{"formula": "C2CoSc", "sg": "Amm2, orthorhombic", "xc": "DFT-r2SCAN", "bulk modulus [GPa]": 194}
{"formula": "beta-USi2", "sg": "P6/mmm", "xc": "DFT-r2SCAN", "colour CIELAB (L*)": 79, "colour CIELAB (a*)": 0.00, "colour CIELAB (b*)": 4, "colour CIELAB (C*)": 4}
{"formula": "AlAs6Ga5", "sg": "C222, orthorhombic", "xc": "DFT-r2SCAN", "volume [Å³ per atom]": 22.8}
{"formula": "O25Ta9V", "sg": "I-4, tetragonal", "case": "missing vanadium atom (Va(V))", "xc": "r2SCAN with HSE06 band edges", "remark": "further charges may be stable", "zero phonon line (hole capture at charge -1) [eV]": 2.10, "classical barrier to nonradiative capture (hole capture at charge -1) [eV]": 0.07}
{"formula": "AsNb5P5Ta", "sg": "P1, triclinic", "case": "substitutional Pb impurity at the As site (Pb(As)), 1 in every 4 substituted", "xc": "DFT-r2SCAN", "lattice constant a [Å]": 3.363, "lattice constant b [Å]": 3.378, "lattice constant c [Å]": 17.48, "mean distance from the doped site to its 6 nearest neighbours [Å]": 2.735, "change in volume per atom [%]": 1.229}
{"formula": "O12Sn3SrTi4", "sg": "Amm2, orthorhombic", "case": "ε = -1.5% along [010], all other strain components zero", "xc": "SG4", "remark": "doubtful", "hole mass (harmonic mean over directions) [m_e]": 0.797}
{"formula": "AgBaS3Y", "sg": "P2_1/m, monoclinic", "xc": "r2SCAN+rVV10", "electron mass (along b) [m_e]": 0.33, "electron mass (at 5° from a) [m_e]": 0.40, "electron mass (at 5° from the normal to the ab plane) [m_e]": 2.2}
{"formula": "AgCu4Mg5", "sg": "P4/mmm, tetragonal", "xc": "DFT-r2SCAN", "shear modulus [GPa]": 39.0, "Young's modulus [GPa]": 99.8, "Poisson ratio": 0.28, "density [g/cm³]": 5.10, "hydrostatic bulk modulus [GPa]": 75.7, "universal anisotropy index": 2.3}
{"formula": "Cu6S8SnW", "sg": "F-43m, cubic", "case": "substitutional Al impurity at the Sn site (Al(Sn)), at the chemical potential limit most favorable to the defect", "xc": "r2SCAN with HSE06 band edges", "remark": "further charges may be stable", "formation energy with Fermi level at valence band top (charge -1) [eV]": 0.62}
{"formula": "Ca2Zn7Ga", "sg": "Amm2", "case": "(113) surface", "xc": "DFT-r2SCAN", "surface energy [J/m²]": 0.97}
{"formula": "CaNiPd3O8", "sg": "R-3m", "case": "at 600 K", "xc": "r2SCAN+U", "median speed (heat carriers along the worst direction) [km/s]": 1.8, "median lifetime (heat carriers along the worst direction) [ps]": 12}
{"formula": "Sr5Rh14B10", "sg": "Fmmm", "xc": "r2SCAN, from the Fermi surface", "mean plasma frequency [eV]": 2.45}
{"formula": "NiRu2W", "sg": "P4/mmm, tetragonal", "case": "ε = +2% along [001], all other strain components zero", "xc": "DFT-r2SCAN", "remark": "doubtful: differences from other cells or methods may come from unequal k-meshes, smearings or other settings", "lowest optical phonon at the zone centre (negative if imaginary) [cm⁻¹]": 96.71}
{"formula": "Cl as an interstitial at the interface of CoSi2(001) on Si0.5Ge0.5(001)", "case": "0.81×10¹⁴ per cm²", "xc": "DFT-r2SCAN", "remark": "an idealized interface; this method failed its lab check", "shift of the electron barrier (doped less clean) [eV]": -0.01}
{"formula": "Mg3O4Zn", "sg": "Cmmm, orthorhombic", "case": "missing Zn atom (V(Zn))", "xc": "r2SCAN with HSE06 band edges", "emission width at 300 K (electron capture at charge -1) [eV]": 0.72}
{"formula": "KRhF6", "sg": "R-3m", "case": "(11-20) surface, 3.8 Å film", "xc": "DFT-PBEsol", "work function [eV]": 7.57}
{"formula": "AgHg2InTe4", "sg": "I-42m, tetragonal", "case": "substitutional Li impurity at the Hg site (Li(Hg)), 1 in every 8 substituted", "xc": "DFT-r2SCAN", "remark": "doubtful", "substitution energy [eV]": -1.14}
{"formula": "CuSe8Zr4", "sg": "F-43m, cubic", "xc": "DFT-r2SCAN", "unscreened plasma energy of free electrons [eV]": 2.29, "lowest plasmon [eV]": 18.44, "sunlight absorbed by an opaque piece [%]": 67, "daylight through a 10 nm film [%]": 40, "mean interband ε2 from 800 to 2500 nm": 1.9}
{"formula": "cubic CoSe2", "sg": "Pa-3", "xc": "DFT-HSE06", "theoretical band gap [eV]": 0.00, "measured": "band gap 0 eV (pyrite, a metal, no gap)"}
{"formula": "I4/mmm Bi2O2Se(103) on I-42d AgAlS2(101)", "xc": "r2SCAN+rVV10 with HSE06 band edges", "valence offset (film less substrate) [eV]": -0.286, "conduction offset (film less substrate) [eV]": -2.53}
{"formula": "Ru2I5Br", "sg": "Amm2", "xc": "r2SCAN+rVV10", "interband ε2 (3 eV)": 7.2, "interband ε2 (5 eV)": 3.7}
{"formula": "NiSnY(001)", "sg": "Pnma, orthorhombic", "case": "top layer Y, then NiSn", "xc": "DFT-r2SCAN", "work function [eV]": 3.16}
{"formula": "CoGa2GeO6", "sg": "C2/c, monoclinic", "xc": "r2SCAN+U", "electrons per atom (filled shells, Co 3d)": 7.2, "band centre from the valence band top (filled shells, Co 3d) [eV]": -2.49, "electrons per atom (filled shells, Ga 4s)": 0.5, "band centre from the valence band top (filled shells, Ga 4s) [eV]": -6.99, "electrons per atom (filled shells, Ga 4p)": 0.8, "band centre from the valence band top (filled shells, Ga 4p) [eV]": -4.84}
{"formula": "non-crystalline In16.1Ga14Zn12.3O57.5", "xc": "r2SCAN+rVV10", "remark": "a learned potential made the glass; this method failed its lab check; its conductivities tend to be low", "Allen-Feldman thermal conductivity (100 K) [W/(m K)]": 0.461, "Allen-Feldman thermal conductivity (150 K) [W/(m K)]": 0.601, "Allen-Feldman thermal conductivity (200 K) [W/(m K)]": 0.694, "Allen-Feldman thermal conductivity (250 K) [W/(m K)]": 0.757, "Allen-Feldman thermal conductivity (400 K) [W/(m K)]": 0.853, "Allen-Feldman thermal conductivity (500 K) [W/(m K)]": 0.882}
{"formula": "nitrogen occupying the antimony site at the boundary between the InAs layer and the underlying GaSb(001)", "case": "sheet concentration of 1.33×10¹⁴ atoms/cm²", "xc": "DFT-r2SCAN", "segregation energy (from the interior of GaSb) [eV]": -0.32, "shift of the band offsets (InAs less GaSb) [eV]": 0.11}
{"formula": "Cu6Ni(001)", "sg": "C2/m, monoclinic", "case": "t_film = 7.5 Å", "xc": "DFT-PBEsol", "density of states within about 0.2 eV of the Fermi level [states/eV per atom]": 0.433}
{"formula": "MgNiZn3", "sg": "P1", "xc": "DFT-r2SCAN", "reflectance (450 nm) [%]": 64, "reflectance (550 nm) [%]": 60, "reflectance (633 nm) [%]": 61, "reflectance (650 nm) [%]": 61}
{"formula": "Te4VW", "sg": "Amm2, orthorhombic", "xc": "DFT (LDA)", "largest spin moment on one atom [μB]": 0.934}
{"formula": "lithium indium diselenide", "sg": "I-42d, tetragonal", "case": "lattice parameters set to LiGaSe2 values", "xc": "DFT-r2SCAN", "lowest optical phonon at the zone centre (negative if imaginary) [cm⁻¹]": 56.67, "mean electronic relative permittivity": 5.514, "long-wavelength refractive index (mean over directions)": 2.348, "birefringence (extraordinary less ordinary index)": 0.013, "measured": "LiInSe2 (Pna21): refractive index 2.3818 (single crystal, at 650 nm, least principal value, as-grown crystal, n_X)"}
{"formula": "BeCa2N2", "sg": "I4/mmm, tetragonal", "xc": "DFT-r2SCAN", "field gradient Vzz (Ca) [×10²¹ V/m²]": 4.66, "field gradient's asymmetry (Ca)": 0.00, "quadrupole coupling size (Ca) [MHz]": 4.59, "highest NQR line (Ca) [MHz]": 0.984, "field gradient Vzz (Be) [×10²¹ V/m²]": -1.66, "field gradient's asymmetry (Be)": 0.00}
{"formula": "LaY2In", "sg": "Immm", "xc": "DFT-r2SCAN", "interband ε2 (3 eV)": 11, "interband ε2 (5 eV)": 4.8}
{"formula": "MgAuZn", "sg": "P-62m", "xc": "DFT-r2SCAN", "resistivity times mean free path along worst axis [×10⁻¹⁶ Ω m²]": 15.0}